{"compound": "In2Ga2AlSb5", "space_group": "C222", "method": "LDA", "remark": "doubtful: it includes the strain energy of another functional's geometry", "ΔE vs. I4̄m2 order [meV atom⁻¹]": -0.130}